Computed values

Tl₂SCl₄Br₂ [I4/mmm] by DFT (LDA) (remark: without LO-TO splitting) => highest phonon wavenumber at q = 0 (without LO–TO splitting) 357 cm⁻¹
KRb₂P [Fm3̄m] by optPBE-vdW (remark: without LO-TO splitting) => highest phonon wavenumber at q = 0 (without LO–TO splitting) 125 cm⁻¹
Cd₂HgSSe₂ [Cmc2₁] by SevenNet-l3i5 (machine-learned potential) (remark: without LO-TO splitting) => highest phonon wavenumber at q = 0 (without LO–TO splitting) 251 cm⁻¹
TaNi₃Si₅ [Imm2] by MACE-MPA-0 (machine-learned potential) (remark: without LO-TO splitting) => highest phonon wavenumber at q = 0 (without LO–TO splitting) 334 cm⁻¹